{"compound": "monoclinic VP2O7", "space_group": "C2/c", "method": "Boltzmann equation in r2SCAN+U", "share of the lattice thermal conductivity that is tunnelling between modes at 600 K by the Boltzmann equation in r2SCAN+U [%]": 14.25, "mean width of the phonons, as a share of their frequency, at 600 K by the Boltzmann equation in r2SCAN+U [%]": 2.74}